Computed values

Compound  Space group  System  Theory  Remark  Result  measured
Tb2O(SeO3)2  P4_2/ncm  at a temperature of 300 K  r²SCAN  -  lattice thermal conductivity (kL) 2.9 W m⁻¹ K⁻¹; isotopically pure lattice thermal conductivity 2.9 W m⁻¹ K⁻¹; phonon thermal conductivity κph in grains of size 100 nm 2.2 W m⁻¹ K⁻¹; lattice thermal diffusivity (D_lat) 1.2 mm²/s; CV/V 2.40 MJ/(m³ K); anharmonic phonon line width in % of frequency (heat-capacity-weighted average) 1.8  -
VCo3Al2  P4/mmm  -  SevenNet-0 (machine-learned potential)  without LO-TO splitting  highest-frequency Γ mode without LO–TO splitting 351 cm⁻¹  -
rutile IrO2  -  (110) in-plane biaxial strain of -1.2%  rev-vdW-DF2  -  DOS within ~0.2 eV of EF 0.471 states/eV per atom  -
NaNCO  R3m  at 10 gigapascals  r²SCAN  -  unit cell dimension a 3.213 Å; c-axis length 15.01 Å; ρ 2.412 g/cm³; nearest-neighbor distance averaged over all atoms 1.457 Å; min. O–1NN distance 1.220 Å; largest O–ligand distance in the first coordination shell 1.220 Å  NaNCO (F5_1 type, R3m) at ambient pressure: density 1.937 g/cm³; NaNCO (R3m) at ambient pressure: a = 3.576, c = 15.1 Å
Mg2In2Se5  P-3m1  Se interstitial (Se_i)  HSE  -  (0/+2) defect level above the top of the valence band 0.47 eV; (0/+2) defect level below the bottom of the conduction band 0.98 eV  -
CuCrTiS4  Pnma  -  r²SCAN  -  average Bader volume of Cu 12.5 Å^3; average Bader volume of Cr 9.6 Å^3; average Bader volume of Ti 9.2 Å^3; average Bader volume of S 22.5 Å^3  -
amorphous O66.67Zr33.33  -  interstitial Ag (Ag_i), averaged over sites  HSE  this method failed its lab check; a learned potential made the glass  effective on-site correlation energy U at charge +1 3.34 eV; effective on-site correlation energy U at charge 0 -0.37 eV  -
Hf4CN  Cmmm  -  r2SCAN+rVV10  -  K0 198 GPa  -
Ba4Au  Cm  -  r²SCAN  -  density of electronic states at εF 0.77 per eV per atom  -
B19 TiPd  Pmma  +0.5% uniaxial strain along [001]  SOGGA  -  DOS within ~0.2 eV of EF 1.162 states/eV per atom; average electron speed at the Fermi level 2.986 10⁵ m/s; E_strain 0.117 meV per atom; uniaxial normal stress (compression negative) 0.960 GPa  -
ordered In0.75Ga0.25P  P-43m  P-on-In antisite defect (PIn), at the chemical potential limit most favorable to the defect  r2SCAN with HSE06 band edges  -  energy of formation for net charge +2 with the electron chemical potential at the VBM -0.02 eV; energy of formation for net charge +1 with the electron chemical potential at the VBM 0.93 eV; energy of formation for net charge 0 with the electron chemical potential at the VBM 2.10 eV; energy of formation for net charge -1 with the electron chemical potential at the VBM 3.68 eV; energy of formation for net charge -2 with the electron chemical potential at the VBM 5.66 eV  -
beta-SrCN2  -  -  HSE  -  optical permittivity ε_opt 2.96; refr. index 1.72; n_max − n_min 0.415; R (below Eg) 0.070; electronic polarisability 6.48 Å³ per formula unit  -
NaAgF5  C2/c  -  r²SCAN  -  ⟨q_Bader⟩(Na) 0.93 e; ⟨q_Bader⟩(Ag) 1.84 e; ⟨q_Bader⟩(F) -0.55 e  -
InIrCl6  C2  -  HSE  -  calculated minimum direct band gap 3.77 eV; calculated band gap with SOC 3.63 eV; calculated spin-orbit-corrected direct band-gap energy 3.69 eV  -
Ba3Pt3Zn  Cmcm  -  r²SCAN  -  ΔHf -0.77 eV/atom  -
K2Se2  P-62m  -  r2SCAN+rVV10 and r2SCAN  -  highest thickness-shear piezoelectric coupling K² 0.3 %; maximum effective transverse piezoelectric stress constant of a clamped thin film 0.05 C/m²; maximum harvesting FOM (e31,f)²/(ε_0ε_r) 0.05 GPa  -
Ba2MgPt2Sn3  Cm  119Sn nuclear gamma resonance (NGR) spectrum  r²SCAN  -  average isomer shift relative to CaSnO3 or SnO2 1.95 mm/s  -
MoN  P3m1  Zr substituting for Mo, 1 in 18  HSE  -  DOS within ~0.4 eV of EF 0.434 states/eV per atom  -
ordered W0.5Mo1.5N3  P6_3/mcm  -  r²SCAN  -  K0 272 GPa  -
NbRuP  Pnma  -  r²SCAN  -  niobium 4d occupation number per atom 4.3; mean energy of the filled niobium 4d states measured from the Fermi level -3.08 eV; ruthenium 4d occupation number per atom 7.3; mean energy of the filled ruthenium 4d states measured from the Fermi level -3.18 eV; phosphorus 3p occupation number per atom 3.4; mean energy of the filled phosphorus 3p states measured from the Fermi level -5.59 eV  -
MoZn16Sn15Sb16As16  P1  -  r2SCAN+rVV10  -  ρ 5.69 g/cm³; energy above the lowest-energy combination of other phases 43 meV per atom; cohesive energy 2.92 eV/atom  -
Nb10Ge6S  P-31m  -  r²SCAN  -  ΔHf -0.62 eV/atom  -
CuGaTeSe  Cc  mobile holes (h⁺)  r2SCAN + spin-orbit coupling  The undoped crystal's own electrons and holes change the coefficient by 10 μV/K or more up to 10¹⁹ per cm³ at 900 K, and the second set's often at heavier doping and lower temperature too. Those values hang on the gap, and on giving electrons and holes the same relaxation time. r2SCAN usually makes a gap too narrow. HSE06 gives these bands a gap of 1.26 eV  largest ratio of power factor to scattering time at 300 K 7.6 ×10¹⁰ W/(m K² s); largest ratio of power factor to scattering time at 600 K 28 ×10¹⁰ W/(m K² s); largest ratio of power factor to scattering time at 900 K 52 ×10¹⁰ W/(m K² s)  -
TaTi2W3  P4/mmm  -  HSE  -  ΔHf 0.11 eV/atom  -